Computed values

Co5SiP2 (P1) | r2SCAN+rVV10 | unit cell volume: 878.4 Å³ | number of atoms in the cell: 80
In2AlGaP2Sb2 (#6) | GGA-PBEsol | unit cell volume: 214.6 Å³ | number of formula units Z: 1